Simulation summary

r²SCAN run on CsPaPuO₆ (space group Imma) finished: spacing of the two lowest conduction bands in the spin channel of the CBM = 0.04 eV, hole effective mass = 12 mₑ